DFT results

According to r2SCAN's bands with HSE06's correction to the gap (without spin-orbit coupling), Cd2SiO4 (I-42m) (temperature: 300, carriers: electrons, doping: 19) has a computed band gap of the bands used of 3.39 eV.